According to rev-vdW-DF2, trigonal ordered Hg₀.₅Zn₀.₅Se (P3̄m1, #164) has a conventional cell volume of 209.3 Å³ and a number of atoms in the cell of 8.
At the HSE06 hybrid DFT level, orthorhombic Cs₂ZnCl₃F₂ (Amm2, #38) shows a conventional cell volume of 452.4 Å³ and a number of atoms in the cell of 16.
According to r2SCAN meta-GGA, L12 La₃In (Pm3̄m, #221) has a conventional cell volume (4 atoms) of 130.7 Å³.
At the HSE06 hybrid DFT level, scheelite LuVO₄ shows a conventional cell volume (24 atoms) of 273.0 Å³.